Computed values

DFT (r2SCAN) run on MoWTaN3 (No. 38) finished: unit cell volume = 124.9 Å³, number of formula units Z = 2, volume per atom = 10.41 Å³